First-principles data

Formula  Symmetry  Method  Result
rhombohedral MgZn4S4Se  R3m  PET-MAD-S 1.6 (machine-learned potential)  unit-cell volume (hexagonal axes) 624.4 Å³; number of formula units Z 3; volume per atom 20.81 Å³
monoclinic Cd4ZnSe5  Cm  PBEsol  unit-cell volume (20 atoms) 535.5 Å³